compound, symmetry, system, functional, remark, result
GaNb4S9, P3m1, -, r2SCAN+rVV10, the magnetic order is undecided, highest magnetic moment on any atom 0.11 μB; saturation magnetization 0.02 T; abs((N_↑ − N_↓)/(N_↑ + N_↓)) at EF 17 %
InSnTe3, C2/m, -, r2SCAN+rVV10, -, N_5s(EF) of In in states/(eV·In atom) 0.041; N_5p(EF) of In in states/(eV·In atom) 0.069; N_5s(EF) of Sn in states/(eV·Sn atom) 0.23; N_5p(EF) of Sn in states/(eV·Sn atom) 0.071; N_5s(EF) of Te in states/(eV·Te atom) 0.007; N_5p(EF) of Te in states/(eV·Te atom) 0.30
AlN(000-1) covered by MgGa2, -, -, r2SCAN meta-GGA, -, interfacial energy 1.61 J/m^2
LiAg2Cl3, Cmcm, -, MACE-MPA-0+D3(BJ) (machine-learned potential), -, mean atomic volume 19.7 Å^3/atom
ZrTi5N6, C2/m, compare: mixture, DFT (PBEsol), -, GGA-PBEsol atomic volume 9.74 Å^3/atom; energy of formation ΔEf (GGA-PBEsol) -1.887 eV per atom
ScSeAt, Pmmn, -, r2SCAN+rVV10, -, mh* along a 0.17 mₑ; effective hole mass parallel to b 0.75 mₑ; hole mass parallel to the c-axis 1.0 mₑ
ZnGe, Cmc21, -, HSE06 hybrid DFT, doubtful: it includes the strain energy of another functional's geometry, heat of formation 0.26 eV per atom
PrSF, P4/nmm, -, SevenNet-l3i5 (machine-learned potential), -, lowest Γ-point phonon frequency excluding acoustic modes (imaginary reported as negative) 84.25 1/cm
Ag2HgGeTe3Se, Cm, conduction electrons, HSE06 + spin-orbit coupling, -, maximum PF/τ at 300 K with a Seebeck coefficient of at least 100 μV/K in magnitude 2.1 ×10¹⁰ W/(m K² s); maximum PF/τ at 600 K with a Seebeck coefficient of at least 100 μV/K in magnitude 14 ×10¹⁰ W/(m K² s)
Mo(110) [Im-3m] on top of AgAlTe2(110) [I-42d], -, -, r2SCAN+rVV10, this method failed a lab check: work of separation, work per unit area to separate the interface into two free surfaces 1.91 J/m^2
MnAuZn2, F-43m, -, r2SCAN + spin-orbit coupling, -, Mn orbital magnetic moment (spin quantization axis along a) 0.003 μB; Au orbital magnetic moment (spin quantization axis along a) 0.024 μB
HfZrPd2Cu2Ga2, P-4m2, -, r2SCAN meta-GGA, -, intraband plasma frequency 3.97 eV; root mean square (RMS) electron velocity on the Fermi surface 5.33 ×10⁵ m/s; resistivity–mean free path product (ρλ) 17.2 ×10⁻¹⁶ Ω m²; plasma frequency along the direction where it is lowest 3.94 eV; maximum plasma frequency 3.99 eV; ρλ product along the best axis 17.1 ×10⁻¹⁶ Ω m²
BaBPO5 (barium borophosphate), P3221, -, HSE06 hybrid DFT, -, calculated smallest direct gap 7.62 eV
FeBPO4(OH)2, P3221, -, r2SCAN+U, -, energy separation between the spin-up and spin-down valence band maxima 1.30 eV; CBM offset between the two spin channels 0.65 eV
BaCoTe2O8, C2/m, -, r2SCAN+U, -, B/G ratio 2.23; longitudinal acoustic velocity 3.57 km s⁻¹; transverse sound velocity 1.89 km s⁻¹; average elastic wave velocity vm 2.11 km s⁻¹; T_Debye 248 K; κ_min 0.64 W/m-K
La5Zn4Sn, P4/mmm, -, r2SCAN meta-GGA, -, shear modulus 24.8 GPa; tensile modulus 63.7 GPa; Poisson ratio (ν) 0.29; ρ 6.53 g cm⁻³; bulk modulus 49.8 GPa; universal elastic anisotropy index 0.77